{"formula": "In3Pd4Ba2Sb", "sg": "P-4m2", "xc": "r2SCAN", "number of electrons in occupied 5p states per In atom": 2.1, "normalized first moment of the occupied In 5p projected density of states about EF [eV]": -2.36, "number of electrons in occupied 5s states per Sb atom": 1.6, "normalized first moment of the occupied Sb 5s projected density of states about EF [eV]": -9.51, "number of electrons in occupied 5p states per Sb atom": 3.6, "normalized first moment of the occupied Sb 5p projected density of states about EF [eV]": -2.99}
{"formula": "AlCr4C2P", "sg": "P-6m2", "xc": "r2SCAN", "number of electrons in occupied 3p states per P atom": 3.5, "normalized first moment of the occupied P 3p projected density of states about EF [eV]": -4.64}